crystal & space group & system & functional & remark & result & observed \\
\hline
AgInSe$_{2}$O$_{8}$ & C2/m & - & DFT-PBEsol & doubtful & harmonic mean of the directional hole effective masses 3.246 m0 & - \\
PbH$_{4}$ & C2/c & 8 GPa & hybrid DFT (HSE06) & - & mean density of states in a window of roughly ±0.2 eV centred on E$_{F}$ 0.049 states/eV per atom & - \\
SrCaRhZn & R3m & - & r²SCAN+rVV10 & - & width of the energy range where the principal components of Re ε differ in sign 0.00 eV; absorptive part ε$_{2}$ of the interband dielectric function averaged from 800 to 2500 nm 23 & - \\
Al$_{2}$SnAs$_{2}$ & P3m1 & - & r²SCAN+rVV10 & - & calculated E$_{g}$ 0.00 eV & - \\
(11$\bar{2}$0) Au$_{2}$SnSb surface & R3m & film 10.3 angstroms in thickness & hybrid DFT (HSE06) & - & workfunction 4.43 eV & - \\
γ'-MoC & P63/mmc & - & PBE+D3 & - & formation energy from the elements 0.05 eV per atom & MoC (phase not stated): formation enthalpy = -8.368 kJ/mol (298 K) \\
Pt(001) on ZrO2(100) (polar orthorhombic hafnia structure) & - & - & r²SCAN+rVV10 with HSE06 band edges & - & n-type Schottky barrier height 2.18 eV & - \\
TaS5 & P21/m & - & r²SCAN+SOC & The undoped crystal's own electrons and holes change the coefficient by 10 μV/K or more up to 10²¹ per cm³ at 300 K, up to 10²¹ at 600 K and up to 10²¹ at 900 K, and the second set's often at heavier doping and lower temperature too. Those values, of which some even have their sign reversed, hang on the overlap, and on giving electrons and holes the same relaxation time. r2SCAN can close a real gap. HSE06 gives these bands no gap & 300 K undoped thermopower along the axis of third-highest σ 0 μV/K; 900 K undoped thermopower along the axis of third-highest σ -20 μV/K & - \\
YCu$_{6}$Ga$_{6}$ & Immm & - & DFT (r2SCAN) & - & electronic DOS at the Fermi energy 0.22 per eV per atom & - \\
Ca2PdGe3 & Fmmm & - & DFT (r2SCAN) & - & average QTAIM charge of Ca 1.43 e; average QTAIM charge of Pd -0.95 e; average QTAIM charge of Ge -0.64 e & - \\
(001) Ti$_{7}$AgAl$_{24}$ surface & P4/mmm & - & DFT (r2SCAN) & - & surface energy γ 1.71 J m⁻² & - \\
VPd2 on AlN(000-1) & - & - & DFT (r2SCAN) & - & interfacial energy 2.07 J m⁻² & - \\
YGaN2 & I-42d & - & DFT-PBEsol & - & lowest optical phonon frequency at Γ (imaginary shown as negative) 165.5 cm^-1; average high-frequency dielectric constant 7.387; zero-frequency electronic refractive index (directional average) 2.718; Δn (n$_{e}$ − n$_{o}$) -0.226 & - \\
W$_{4}$Al$_{3}$ & I4/mmm & - & PET-OMat-S (machine-learned potential) & - & formation energy from the elements -0.06 eV per atom & - \\
CuNb & Pm$\bar{3}$m & - & DFT-PBEsol & - & mean density of states in a window of roughly ±0.2 eV centred on E$_{F}$ 0.654 states/eV per atom; ⟨v$_{F}$⟩ 4.161 10⁵ m/s & - \\
Ta2Ni3Ge & P63/mmc & (10-10) surface & DFT (r2SCAN) & - & workfunction 4.84 eV & - \\
LaAgZnGa$_{2}$ & I$\bar{4}$m2 & - & DFT (r2SCAN) & - & bulk modulus B 82 GPa & - \\
In2S3 & Fddd & (010) surface, 5.4 Å film & hybrid DFT (HSE06) & - & calculated lowest direct band-gap energy E$_{dir}$ 3.277 eV & bulk In2S3 (β, I41/amd): smallest direct gap = 2.03 eV (300 K, optical) \\
O1-NiO2 & P-3m1 & -0.8% uniaxial strain along [1-100] & PET-OMAD-S+D3(BJ) (machine-learned potential) & - & atomic volume 9.7 Å³ per atom & - \\
Na$_{3}$CoO$_{2}$ & P4$_{2}$/mnm & - & DFT (r2SCAN) & - & m$_{e}$* (∥ ab) 1.2 m0; electron effective mass along c 2.0 m0 & - \\
(11$\bar{1}$) Zn$_{2}$Si$_{2}$SbAs$_{3}$ surface & C2 & terminated by SiAs over ZnAs, from the bulk band edges & DFT (r2SCAN) & - & surface electron affinity (EA) 4.03 eV & - \\
(210) AuGa surface & Pnma & - & DFT-PBEsol & - & workfunction 4.67 eV & - \\
(100) MnCoAl$_{2}$ surface & P4/mmm & terminated by half a plane of Al over MnCo & DFT (r2SCAN) & - & surface energy γ 2.34 J m⁻² & - \\
ScHf2Pb2N2 & P-3m1 & - & DFT (r2SCAN) & - & atomic volume 19.0 Å³ per atom & - \\
Sr$_{2}$MnAs$_{2}$ & Ibam & temp. 300 K & r²SCAN+rVV10 & - & phonon thermal conductivity in the a direction inside one 100 nm grain 1.8 W/m-K; κ$_{L}$ along b in a single 100 nm grain 1.6 W/m-K; lattice thermal conductivity κ$_{L}$ of an individual 100 nm crystallite along the c axis 2.8 W/m-K & - \\
Cu$_{2}$PdCl$_{4}$ & I4/m & - & hybrid DFT (HSE06) & - & calculated smallest direct gap 1.99 eV; calculated E$_{g}$^SOC 1.92 eV & - \\
Rb3La2ScTe6 & C2/m & - & r²SCAN+rVV10 & - & atomic volume 38.2 Å³ per atom & - \\
amorphous Sc$_{0.7}$Si$_{0.3}$O$_{1.41}$N$_{0.16}$ gate dielectric on GaN & - & - & r²SCAN with hybrid band edges & a learned potential made the glass & valence-band offset ΔE$_{v}$ (hole barrier) 0.505 eV & - \\
Rh$_{2}$Si$_{3}$Se$_{3}$ & R$\bar{3}$ & - & hybrid DFT (HSE06) & - & calculated smallest direct gap 1.49 eV & - \\
YZr2F11 & Ibam & (100) surface, ending in F (out of ZrF) over 2 F, Zr (out of ZrF) and 2 F & DFT (r2SCAN) & - & height of occupied surface states above the valence-band maximum (VBM) 0.89 eV; mean tensile surface stress (τ$_{11}$ + τ$_{22}$)/2 -0.7 N/m & - \\
Ba$_{2}$InSnS$_{5}$ & Cmc2$_{1}$ & - & r²SCAN+rVV10 & - & centre of gravity of the occupied Sn 5s states with respect to the Fermi energy -8.24 eV; Sn 5p orbital occupancy per atom 2.0; S 3p orbital occupancy per atom 4.9; centre of gravity of the occupied S 3p states with respect to the Fermi energy -3.47 eV & - \\
Tm12Fe3In2 & I4/mmm & - & DFT (r2SCAN) & 4f moments left out & magnetization M 0.00 μ_B/atom & - \\